Computed values

NbWMo4 (Cmmm) | MS-B86bl | average volume per atom: 15.9 Å3/atom
Sc2ZrIr3 (Cmmm) | r²SCAN | average volume per atom: 17.1 Å3/atom
alpha-Mg3Bi2 (P-3m1) | vdW-DF2 | average volume per atom: 30.9 Å3/atom
CoRh2Zn (P4/mmm) | r²SCAN | average volume per atom: 13.2 Å3/atom